Simulation summary

Calculations on Mg$_{2}$NiIr (space group Fm-3m) with DFT (r2SCAN) yield a mean Mg Bader volume of 5.0 Å^3, a mean Ni Bader volume of 17.6 Å^3 and a mean Ir Bader volume of 29.3 Å^3. Calculations on Ba$_{2}$Hg$_{3}$Sn (space group Cm) with DFT (r2SCAN) yield a mean Ba Bader volume of 28.8 Å^3, a mean Hg Bader volume of 32.7 Å^3 and a mean Sn Bader volume of 35.8 Å^3. Calculations on Mg$_{5}$RhAu$_{2}$In$_{2}$ (space group P4/mbm) with DFT (r2SCAN) yield a mean Mg Bader volume of 6.7 Å^3, a mean Rh Bader volume of 39.0 Å^3, a mean Au Bader volume of 33.4 Å^3 and a mean In Bader volume of 30.2 Å^3. With DFT (r2SCAN), we obtain for Li$_{8}$TaO$_{6}$ (space group P-1) a mean Li Bader volume of 2.9 Å^3, a mean Ta Bader volume of 10.8 Å^3 and a mean O Bader volume of 16.0 Å^3. With DFT (r2SCAN), we obtain for Sc$_{4}$Co$_{2}$IrCu (space group R-3m) a mean Sc Bader volume of 10.7 Å^3, a mean Co Bader volume of 19.9 Å^3, a mean Ir Bader volume of 27.4 Å^3 and a mean Cu Bader volume of 21.3 Å^3. With DFT (r2SCAN), we obtain for Tm$_{6}$Ni$_{2}$Sn (space group Immm) a mean Tm Bader volume of 21.1 Å^3, a mean Ni Bader volume of 24.5 Å^3 and a mean Sn Bader volume of 40.4 Å^3. Calculations on V$_{6}$WMo (space group Amm2) with DFT (r2SCAN) yield a mean V Bader volume of 12.0 Å^3, a mean W Bader volume of 20.8 Å^3 and a mean Mo Bader volume of 18.8 Å^3. With r2SCAN+rVV10, we obtain for Ba$_{4}$SeS$_{3}$ (space group Cmmm) a mean Ba Bader volume of 28.0 Å^3, a mean Se Bader volume of 41.8 Å^3 and a mean S Bader volume of 38.1 Å^3.